First-principles data

When orthorhombic MoCr2Ge (space group Ama2) is calculated with DFT (r2SCAN), the heat of formation is 0.00 eV atom⁻¹.
When tetragonal ordered TiFeRhIn0.5Al0.5 (space group P-4m2) is calculated with DFT (r2SCAN), the NN Rh–Al separation is 2.59 angstrom, the NN Ti–Rh separation is 2.59 angstrom, the NN Ti–Fe separation is 2.62 angstrom and the NN Fe–In separation is 2.69 angstrom.
When monoclinic ordered Mg0.125Zn0.875O (space group Cm) is calculated with DFT (r2SCAN), the mean Bader charge on magnesium atoms is 1.74 e, the mean Bader charge on zinc atoms is 1.28 e and the mean Bader charge on oxygen atoms is -1.34 e.
When the AlAsP (37.5% P)–AlAsP (12.5% P) heterointerface (substrate: GaAs(110)) is calculated with HSE06 + spin-orbit coupling, the conduction band step from AlAs0.625P0.375 to AlAs0.875P0.125 is 0.080 eV, the valence band step from AlAs0.875P0.125 to AlAs0.625P0.375 is -0.079 eV, the theoretical Eg(AlAs0.625P0.375) is 1.986 eV and the theoretical Eg(AlAs0.875P0.125) is 1.987 eV.
When a tin monovacancy (V_Sn) in orthorhombic MgSn2O3 (space group Pnma) (Wyckoff position 4c at (0.36, 0.25, 0.83), growth conditions giving the defect its lowest formation energy) is calculated with r²SCAN with HSE06 band edges, the formation energy at the VBM for charge state 0 is 2.23 eV, the formation energy at the VBM for charge state -1 is 2.27 eV and the formation energy at the VBM for charge state -2 is 2.42 eV.
When tetragonal Mo2Si (space group I4/mcm) (sheared by +3.6% between the [100] and [001] axes) is calculated with PET-OMAD-S (machine-learned potential), the min. optical phonon freq. at Γ (imag. as negative) is 161.8 cm-1.
When orthorhombic ErPt2Si (space group Pnma) is calculated with DFT (r2SCAN), the total DOS at the Fermi energy calculated with SOC is 0.34 per eV per atom.
When hexagonal CaAuSb (space group P63mc) is calculated with r²SCAN + spin-orbit coupling (remark: The undoped crystal's own electrons and holes change the coefficient by 10 μV/K or more up to 10²⁰ per cm³ at 300 K, up to 10²⁰ at 600 K and up to 10²⁰ at 900 K, and the second set's often at heavier doping and lower temperature too. Those values, of which some even have their sign reversed, hang on the overlap, and on giving electrons and holes the same relaxation time. r2SCAN can close a real gap), the intrinsic Seebeck coefficient along the a axis at 300 K is 11 μV K⁻¹, the intrinsic Seebeck coefficient along the a axis at 600 K is -16 μV K⁻¹, the intrinsic Seebeck coefficient along the a axis at 900 K is -25 μV K⁻¹ and the intrinsic Seebeck coefficient along the c axis at 300 K is 24 μV K⁻¹.
When orthorhombic GaSnSe3 (space group Cmc21) is calculated with r²SCAN+rVV10, the lightness in the CIE L*a*b* color space is 64, the CIE 1976 a* coordinate is 4, the CIELAB yellow-blue coordinate b* is 1 and the CIELAB chroma is 4.
We ran DFT (r2SCAN) on tetragonal BaCu2As2 (space group I4/mmm) and found that its occupation n_4p per As atom is 4.3 and its centroid of the occupied As 4p PDOS (EF = 0) is -3.01 eV.
When rhombohedral YZr2Co9 (space group R-3m) is calculated with DFT (r2SCAN), the occupation n_4d per Y atom is 2.4, the centroid of the occupied Y 4d PDOS (EF = 0) is -2.81 eV, the occupation n_4d per Zr atom is 3.2, the centroid of the occupied Zr 4d PDOS (EF = 0) is -2.62 eV, the occupation n_3d per Co atom is 7.8 and the centroid of the occupied Co 3d PDOS (EF = 0) is -2.60 eV.
When the BAs(110)–Lu interface is calculated with r²SCAN with HSE06 band edges (remark: this method failed a lab check: a barrier's change between two contacts on one III–V crystal; this method failed a lab check: a barrier's change between two nitrides or other such compounds on Si or Ge), the electron injection barrier is 1.44 eV and the hole injection barrier is 0.32 eV.
When mobile holes (h⁺) in orthorhombic BaSrMgAsP (space group Cmc21) is calculated with r²SCAN + spin-orbit coupling, the Seebeck coefficient α for a doping density of 1e+18/cm³ at 300 K is 451 μV K⁻¹, the Seebeck coefficient α for a doping density of 1e+19/cm³ at 300 K is 263 μV K⁻¹, the Seebeck coefficient α for a doping density of 1e+20/cm³ at 300 K is 132 μV K⁻¹ and the Seebeck coefficient α for a doping density of 1e+21/cm³ at 300 K is 52 μV K⁻¹.
We ran PBEsol on HSE06 bands on electrons in the conduction band of β-Ge3N4 (space group P63/m) and found that its DOS effective mass including valley degeneracy at 300 K is 0.27 m_0, its effective density of states (300 K) is 0.35 ×10¹⁹ per cm³, its calculated Seebeck coefficient S at 300 K and 1 × 10¹⁸ cm⁻³ is -280 μV K⁻¹, its modeled maximum power factor at 300 K is 7.0 μW/(cm K²), its ε_inf is 4.50 and its static relative permittivity is 9.2.
When orthorhombic V4Ge2C (space group Pbam) is calculated with DFT (r2SCAN), the average volume per atom is 12.8 Å³/atom.
We ran DFT (r2SCAN) on CaMgIn (space group P-62m) and found that its free-carrier plasma energy without interband screening is 3.41 eV, its smallest eigenvalue of the unscreened plasma frequency tensor is 1.16 eV, its lowest plasmon frequency is 11.09 eV, its localised surface plasmon Q factor (−ε1/ε2) for 633 nm light is 0.56, its solar absorptance of an opaque sample is 34 % and its T_vis of a 10 nm film is 25 %.
We ran DFT (r2SCAN) on tetragonal Er2Au2In (space group P4/mbm) and found that its K0 is 95 GPa.
We ran PBEsol+DMFT on Ni10SnGe (space group C2/m) and found that its maximum PM-phase persistent d-shell moment is 0.197 μ_B, its largest instantaneous d-shell moment m_inst is 1.021 μ_B and its m*/m_band is 1.801.
When hexagonal La3AgAl3Si2 (space group P-62m) is calculated with DFT (r2SCAN), the Fermi-level density of states is 0.47 per eV per atom.
When tetragonal ordered CdGe0.5Si0.5As2 (space group I-4) is calculated with r²SCAN+rVV10 and r²SCAN (remark: signs depend on the cell's orientation), the piezoelectric strain coefficient d14 is 3.3 pC/N, the piezoelectric strain coefficient d15 is 0.4 pC/N, the piezoelectric strain coefficient d31 is -0.4 pC/N and the piezoelectric strain coefficient d36 is -2.3 pC/N.
When Bi7PS12 (space group Pm) is calculated with rev-vdW-DF2, the electron band mass is 0.65 m_0.
When In5Ga2As3Bi4 (space group R3m) is calculated with DFT (PBEsol), the min. optical phonon freq. at Γ (imag. as negative) is 16.25 cm-1.
We ran DFT (r2SCAN) on monoclinic ordered CdGeAs0.5P1.5 (space group C2) (uniaxially strained by -2% along [100]) and found that its min. optical phonon freq. at Γ (imag. as negative) is 57.78 cm-1.
We ran DFT (r2SCAN) on triclinic Sr2ZnI6 (space group P-1) and found that its average volume per atom is 45.5 Å³/atom.